DFT results

CdSnAsSb [I2<sub>1</sub>2<sub>1</sub>2<sub>1</sub>] was studied in HSE06 hybrid DFT, where its unit-cell volume (16 atoms) equals 503.1 Å³.
Within r²SCAN+U, Mg<sub>32</sub>V<sub>7</sub>MoO<sub>40</sub> [P4/m] is found to have a unit-cell volume of 763.2 Å³, a number of formula units Z of 1 and a volume per atom of 9.540 Å³.
CaAuIn<sub>2</sub> [Cmcm] was studied in GGA-PBEsol, where its unit-cell volume equals 369.2 Å³, its number of atoms in the cell equals 16 and its volume per atom equals 23.08 Å³.
CuCd2InSe4 [Cm] was studied in BEEF-vdW, where its unit-cell volume (16 atoms) equals 454.4 Å³.
Within GGA-PBEsol, MgScMn<sub>2</sub>Al [I-4m2] is found to have a unit-cell volume (Z = 2) of 165.0 Å³ and a volume per atom of 16.50 Å³.
V2ReAl [P42/mmc] was studied in TM, where its unit-cell volume equals 109.4 Å³, its number of formula units Z equals 2 and its volume per atom equals 13.68 Å³.
Within r2SCAN meta-GGA, KBrCl<sub>2</sub> [R-3m] is found to have a unit-cell volume (hexagonal axes) of 345.3 Å³ and a number of atoms in the cell of 12.
gold [Im-3m] was studied in GGA-PBEsol, where its unit-cell volume (2 atoms) equals 34.12 Å³.
CrFeBP [Pmn2<sub>1</sub>] was studied in PET-OMat-S (machine-learned potential), where its unit-cell volume equals 78.17 Å³, its number of atoms in the cell equals 8 and its volume per atom equals 9.771 Å³.
Within GGA-PBE, Ga<sub>4</sub>PAs<sub>2</sub>Sb [P-42m] is found to have a unit-cell volume of 195.9 Å³ and a number of formula units Z of 1.
Mg<sub>2</sub>Hg<sub>4</sub>Te<sub>5</sub>Se [Cm] was studied in GGA-PBEsol, where its unit-cell volume (24 atoms) equals 789.6 Å³ and its volume per atom equals 32.90 Å³.
Within PET-MAD-S 1.6 (machine-learned potential), Zr<sub>3</sub>Ge<sub>3</sub>N<sub>8</sub> [R3] is found to have a unit-cell volume (hexagonal axes) of 528.1 Å³, a number of formula units Z of 3 and a volume per atom of 12.57 Å³.
WMo<sub>2</sub>SiN<sub>2</sub> [P4mm] was studied in PET-OMat-S (machine-learned potential), where its unit-cell volume (6 atoms) equals 70.70 Å³ and its volume per atom equals 11.78 Å³.
KAlS<sub>2</sub> [Ama2] was studied in GGA-PBEsol, where its unit-cell volume (Z = 4) equals 464.8 Å³.
K3Mn2HfO6 [C2] was studied in r²SCAN+U, where its unit-cell volume equals 327.1 Å³ and its number of formula units Z equals 2.
Within GFN1-xTB (tight binding), WC-type zirconium monosulfide [P-6m2] is found to have a unit-cell volume of 39.77 Å³ and a number of formula units Z of 1.
Within OFR2, W<sub>2</sub>IrPt [P4/mmm] is found to have a unit-cell volume of 59.90 Å³ and a number of formula units Z of 1.
hexagonal GSST (Ge<sub>2</sub>Sb<sub>2</sub>TeSe<sub>4</sub>) was studied in r²SCAN+D4, where its unit-cell volume (Z = 1) equals 233.1 Å³.
Sr<sub>3</sub>As<sub>2</sub>O [P4/mbm] was studied in r²SCAN+rVV10, where its unit-cell volume (Z = 2) equals 286.4 Å³ and its volume per atom equals 23.87 Å³.
Cs<sub>2</sub>CdSnI<sub>6</sub> [Fm-3m] was studied in GGA-PBEsol, where its unit-cell volume equals 1739 Å³, its number of atoms in the cell equals 40 and its volume per atom equals 43.47 Å³.
Within PET-OMAD-S (machine-learned potential), Rb<sub>4</sub>I<sub>3</sub>Cl [Pm-3m] is found to have a unit-cell volume of 365.7 Å³ and a number of formula units Z of 1.
Ag<sub>2</sub>SiS<sub>3</sub> [Cmc2<sub>1</sub>] was studied in MACE-MPA-0 (machine-learned potential), where its unit-cell volume (24 atoms) equals 529.8 Å³.
Within vdW-DF-cx, alpha-GeSe [Pnma] is found to have a unit-cell volume (8 atoms) of 179.4 Å³.
Within r2SCAN meta-GGA, nitratine (NaNO3) [R-3c] is found to have a unit-cell volume (hexagonal axes) of 361.1 Å³ and a number of formula units Z of 6.
Within HSE06 hybrid DFT, Ba3In2O5F2 [I4/mmm] is found to have a unit-cell volume (Z = 2) of 400.8 Å³.
Zr<sub>2</sub>TiBi [Cmcm] was studied in PET-OMat-S (machine-learned potential) (remark: doubtful: it relaxed to a cell whose proportions differ from the given one's by over 8%), where its unit-cell volume (16 atoms) equals 370.1 Å³.
Within r2SCAN meta-GGA, Sb<sub>4</sub>AlP<sub>5</sub> [I-4m2] is found to have a unit-cell volume of 522.0 Å³, a number of formula units Z of 2 and a volume per atom of 26.10 Å³.
Li6Rh2O7 [P-1] was studied in r2SCAN meta-GGA, where its unit-cell volume (Z = 1) equals 140.2 Å³.
Within r2SCAN meta-GGA, CrCo<sub>2</sub> [Pnma] is found to have a unit-cell volume of 123.6 Å³ and a number of formula units Z of 4.
BaPt2In [P63/mmc] was studied in MACE-MPA-0 (machine-learned potential), where its unit-cell volume (Z = 2) equals 210.0 Å³ and its volume per atom equals 26.25 Å³.
Within r²SCAN+rVV10, MgGaO(BO<sub>3</sub>) [Pnma] is found to have a unit-cell volume (28 atoms) of 260.4 Å³.
Within r²SCAN+U, CsMnF4 [P4/n] is found to have a unit-cell volume (24 atoms) of 402.7 Å³.